Calculated properties

1. Bi1 Co1 Pb8 Pd9 Zr9 (No. 157): r2SCAN (remark: the magnetic order is undecided) magnetic moment per formula unit 1.95 μB
2. Pb1 S1 (No. 126): optB86b-vdW net magnetic moment 0.00 μB per formula unit
3. Ca4 La1 N3 (No. 166): vdW-DF-cx magnetic moment 0.00 μB per formula unit
4. Co3 Fe5 Ni2 (No. 12): PBEsol (remark: another spin order may be lower) total spin moment 19.86 μB per formula unit
5. Ag1 F6 Fe1 Sr1 (No. 163): r2SCAN (remark: another spin order may be lower) magnetic moment per formula unit 5.00 μB
6. Br2 Cl2 Cu3 Rb1 (No. 5): r2SCAN total magnetic moment per formula unit 0.00 μ_B
7. Br1 Cl2 Cu1 K1 (No. 140): r²SCAN+rVV10 net moment per formula unit 0.00 μB
8. Gd1 Li1 Mo2 O8 (No. 13): PBE+U (remark: other calculations of this phase find no net moment) net moment 7.00 μB/formula unit
9. Mn2NH (P-3m1): r2SCAN total spin moment per formula unit 0.00 μB
10. Au1 Ni2 (No. 139): LDA (remark: another spin order may be lower) net magnetic moment 0.96 μB/formula unit
11. YAsS (Pnma): r²SCAN+rVV10 magnetic moment per formula unit 0.00 μB
12. Fe2 Ni1 (No. 225): HSE06 (remark: another spin order may be lower) magnetic moment per formula unit 7.17 μB
13. KCuCoS2 (Cccm): PBE total magnetic moment 0.00 μB per formula unit
14. Mn1 Pt1 Rh6 (No. 123): r2SCAN total magnetic moment 0.00 μB/formula unit
15. Co8 Fe1 (No. 162): r2SCAN total spin moment per formula unit 17.40 μB
16. Fe5Si2B (I4/mcm): r2SCAN net magnetic moment 0.00 μB/formula unit